{"formula": "cubic ZrBa6S8", "sg": "Fm-3m", "case": "n-type carriers", "xc": "r2SCAN+SOC", "absolute Seebeck coefficient S(T = 300 K) at doping level N = 1e+18 cm⁻³ [uV/K]": -550, "absolute Seebeck coefficient S(T = 300 K) at doping level N = 1e+19 cm⁻³ [uV/K]": -354, "absolute Seebeck coefficient S(T = 300 K) at doping level N = 1e+20 cm⁻³ [uV/K]": -170, "absolute Seebeck coefficient S(T = 300 K) at doping level N = 1e+21 cm⁻³ [uV/K]": -47}
{"formula": "rhombohedral TaSe", "sg": "R-3m", "xc": "r²SCAN", "ρ [g/cm³]": 9.86, "energy above the lowest-energy combination of other phases [meV atom⁻¹]": 62, "cohesive energy Ec [eV/atom]": 5.90, "density of states at the Fermi energy [per eV per atom]": 0.34}
{"formula": "orthorhombic CdLuCsTe3", "sg": "Cmcm", "case": "at 300 K", "xc": "r2SCAN+rVV10", "median group velocity vg of the heat carriers in the most thermally resistive direction [km s⁻¹]": 0.71, "median lifetime of phonons carrying heat along the worst-conducting direction [ps]": 14}
{"formula": "triclinic MgBi2F12", "sg": "P-1", "xc": "r2SCAN+rVV10", "number of electrons in occupied 6s states per Bi atom": 0.9, "Bi 6s-band center vs. VBM (occupied states) [eV]": -7.75, "number of electrons in occupied 6p states per Bi atom": 0.8, "Bi 6p-band center vs. VBM (occupied states) [eV]": -3.24, "number of electrons in occupied 2p states per F atom": 5.6, "F 2p-band center vs. VBM (occupied states) [eV]": -1.39}
{"formula": "C16H6F4N4", "sg": "P21/c", "xc": "r2SCAN+rVV10 shifted to the HSE06 gap", "computed absorption onset relative to the band gap [eV]": 0.00, "direct absorption edge (α = 10 μm⁻¹) [eV]": 3.55, "α_dir(589 nm) [per μm]": 0.00, "theoretical maximum power conversion efficiency of a 0.5 μm thick solar cell from direct absorption [%]": 1.1}
{"formula": "L10 IrV", "sg": "P4/mmm", "case": "+1% biaxial strain in the (100) plane, other dimensions held", "xc": "PBEsol", "softest optical mode frequency at q = 0 (negative if unstable) [1/cm]": 169.9}
{"formula": "orthorhombic Fe2Mg3O7", "sg": "Cmc21", "xc": "r2SCAN+U and HSE06", "maximum longitudinal piezoelectric modulus e [C/m²]": 1.40, "maximum longitudinal piezoelectric strain coefficient [pC/N]": 7.7, "highest shear-mode piezoelectric charge coefficient [pC/N]": 14.8, "absolute value of the hydrostatic piezoelectric charge coefficient [pC/N]": 2.5, "piezoelectric voltage constant g33 maximized over crystal orientation [mV m/N]": 36.0, "largest electromechanical coupling k_t² [%]": 3.6}
{"formula": "orthorhombic CuCaAs2", "sg": "Cmcm", "xc": "r²SCAN", "unscreened Drude plasma frequency ħω_p [eV]": 5.93, "minimum principal-axis bare plasma energy ħω_p,min [eV]": 1.58, "first (lowest) plasmon energy [eV]": 15.03, "total solar absorptance of an opaque surface [%]": 44, "visible light transmission (VLT) through a 10 nm film [%]": 46, "width of the hyperbolic frequency range [eV]": 1.28}
{"formula": "cubic antiperovskite Sr3PN", "case": "positive charge carriers (holes)", "xc": "r2SCAN+SOC", "remark": "The undoped crystal's own electrons and holes change the coefficient by 10 μV/K or more up to 10¹⁸ per cm³ at 900 K, and the second set's often at heavier doping and lower temperature too. Those values hang on the gap, and on giving electrons and holes the same relaxation time. r2SCAN usually makes a gap too narrow. HSE06 gives these bands a gap of 1.29 eV", "absolute Seebeck coefficient S(T = 600 K) at doping level N = 1e+18 cm⁻³ [uV/K]": 597, "absolute Seebeck coefficient S(T = 600 K) at doping level N = 1e+19 cm⁻³ [uV/K]": 401, "absolute Seebeck coefficient S(T = 600 K) at doping level N = 1e+20 cm⁻³ [uV/K]": 214, "absolute Seebeck coefficient S(T = 600 K) at doping level N = 1e+21 cm⁻³ [uV/K]": 87}
{"formula": "KVP2O7", "sg": "P21/c", "xc": "r2SCAN+U", "distance between the nearest phosphorus and oxygen atoms [Å]": 1.50, "distance between the nearest vanadium and oxygen atoms [Å]": 1.94, "distance between the nearest potassium and oxygen atoms [Å]": 2.73}
{"formula": "tetragonal Zn2ScLa", "sg": "P4/mmm", "xc": "r²SCAN", "Weiss temperature [K]": 156}
{"formula": "tetragonal SnPt4Rh4", "sg": "I4/mmm", "xc": "r²SCAN", "D(EF) with spin-orbit interaction [per eV per atom]": 1.03}
{"formula": "monoclinic In6Ag3Sr", "sg": "P21/m", "xc": "r²SCAN", "main component Vzz of the EFG tensor at Sr [×10²¹ V/m²]": 0.91, "asymmetry parameter of the electric field gradient at Sr": 0.43, "Sr NQCC (absolute value) [MHz]": 6.69, "Sr NQR frequency ν_NQR (highest line) [MHz]": 1.10}
{"formula": "CsCl-type CdTm", "sg": "Pm-3m", "xc": "rVV10", "enthalpy of formation [eV/atom]": -0.30}
{"formula": "orthorhombic SnAl2Ta5", "sg": "Fmmm", "xc": "r²SCAN", "density of electronic states at εF [per eV per atom]": 0.65}
{"formula": "NASICON-type NaHf2As3O12", "case": "N substituting for O (N(O)), site 36f at 0.01 0.19 0.19, in the growth that favours it most", "xc": "r2SCAN with HSE06 band edges", "ΔHf (EF = E_VBM + Eg/2) [eV]": 3.49}